Computed values

Calculations on Ti6Ga2N (P4/mmm) with DFT (r2SCAN) yield a unit cell volume of 133.6 Å³ and a number of atoms in the cell of 9. With AM05, we obtain for Mn3Rh (Pm-3m) a cell volume (Z = 1) of 44.76 Å³ and a volume per atom of 11.19 Å³. With r²SCAN+D3(BJ), we obtain for Al3GaGe4Se4 (R-3m) a unit cell volume (hexagonal axes, 72 atoms) of 1738 Å³. Calculations on Zr4PdPtSi4 (C2/m) with DFT (r2SCAN) yield a unit cell volume of 339.0 Å³ and a number of atoms in the cell of 20. With DFT (r2SCAN), we obtain for Li2CoPt6Ga3 (I4/mmm) a cell volume V (Z = 2) of 330.2 Å³ and a volume per atom of 13.76 Å³. Calculations on MgNb2Si (Fmm2) with DFT (r2SCAN) yield a cell volume V of 5152 Å³ and a number of formula units Z of 72. Calculations on Hf8Al3Ge (P422) with PET-OMat-S (machine-learned potential) yield a unit cell volume (Z = 1) of 241.1 Å³ and a volume per atom of 20.09 Å³. With rigid-ion Morse (force field), we obtain for Mg2ZrO4 (Pbam) a volume of the conventional unit cell (Z = 2) of 162.6 Å³. Calculations on A15 Mo3Ge (Pm-3n) with DFT (PBE) yield a cell volume V of 121.7 Å³ and a number of formula units Z of 2. With SevenNet-l3i5 (machine-learned potential), we obtain for Ga2AlAsSb2 (P3m1) a cell volume of 167.0 Å³ and a number of formula units Z of 1. With DFT (r2SCAN), we obtain for Ca3SeC3 (Cmmm) a conventional cell volume of 294.5 Å³, a number of atoms in the cell of 14 and a volume per atom of 21.04 Å³. With DFT (r2SCAN), we obtain for RbIr2B2 (I4/mmm) a unit-cell volume (Z = 2) of 193.4 Å³ and a volume per atom of 19.34 Å³.